{"formula": "MgZrCu", "sg": "I4mm", "xc": "r2SCAN", "log moment slope with log volume": 0.58, "hydrostatic bulk modulus [GPa]": 75.8}